At the r²SCAN level, the lanthanum zirconium oxide LaZrO2 (P1) shows a volume per atom of 16.7 Å3/atom.
At the SCAN+rVV10 level, the cesium lithium gallium chloride Cs2LiGaCl6 (Fm-3m) (at 1 GPa) shows a volume per atom of 24.4 Å3/atom.
According to r²SCAN, HfIrGe (Pnma) has a volume per atom of 16.4 Å3/atom.
At the r²SCAN level, the Nb-Mo-Ga compound Nb6Mo2Ga (P-3m1) shows a volume per atom of 17.1 Å3/atom.
According to r²SCAN, ordered Rh5Zn0.5Cd0.5 (I4/mmm) has a volume per atom of 14.1 Å3/atom.
At the r²SCAN level, the Rh-Pd-Pt compound Rh2Pd2Pt3 (C2/m) shows a volume per atom of 14.8 Å3/atom.
According to rMS-RPBEl, Al3B4P5As2 (Imm2) ((010)-plane biaxial strain: +1.5%) has a volume per atom of 16.4 Å3/atom.
At the r²SCAN level, Pr5Ru19P12 (P-62m) shows a volume per atom of 15.3 Å3/atom.
According to r²SCAN, the Ca-Cu-Ga compound Ca2Cu7Ga3 (P2/m) has a volume per atom of 15.5 Å3/atom.
According to r²SCAN, the scandium magnesium boride Sc2MgB6 (Pmma) has a volume per atom of 9.9 Å3/atom.
At the GAM level, the titanium tantalum gallium carbide TiTaGaC (P-3m1) ((0001)-plane biaxial strain: -1.5%) shows a volume per atom of 13.5 Å3/atom.
At the r²SCAN level, the Ti-Co-In compound TiCoIn (Cmcm) shows a volume per atom of 16.9 Å3/atom.